Simulation summary

Task: estimate the DFT (r2SCAN) result for trigonal NaCuZnF6 (No. 163).
Answer: distance to the convex hull 0.0 meV/atom, E_coh 3.61 eV per atom and ρ 3.96 g/cc

Task: estimate the r2SCAN+rVV10 result for P4/nmm BiOF(001) on F-43m CdSe(100).
Answer: W_sep 0.45 J m-2, minimum atom–atom distance between film and substrate 2.35 angstrom and interface dipole (ID) -0.62 eV

Q: What does DFT (r2SCAN) give for tetragonal ScMnGa5 (No. 123)?
A: The bulk modulus B0 is 81 GPa.

Q: What does r2SCAN shifted to the HSE06 gap give for monoclinic Ca2N2S (No. 15)?
A: The n(0) is 2.41, the electronic contribution to the dielectric constant is 5.80, the index of refraction at 589 nm is 3.19, the static electronic birefringence is 0.612, the birefringence value (Δn) at λ = 589 nm is 2.017 and the E_onset (direct absorption, α = 1/μm) is 1.82 eV.

Task: estimate the DFT (r2SCAN) result for ZnGa4Al7 (P-3m1).
Answer: avg. Bader charge (Zn) -0.43 e, avg. Bader charge (Ga) -0.45 e and avg. Bader charge (Al) 0.32 e

Q: What does r2SCAN+rVV10 give for orthorhombic Rb2MgGaSb2 (No. 72)?
A: The calculated band gap Eg is 0.0 eV.

Task: estimate the DFT (r2SCAN) result for orthorhombic ZrCoSi3 (No. 65).
Answer: imaginary part of the interband dielectric function at 3 eV 17 and imaginary part of the interband dielectric function at 5 eV 14

Task: estimate the r2SCAN+rVV10 result for monoclinic Y4Sb2PS (No. 10).
Answer: DOS(EF) 0.24 per eV per atom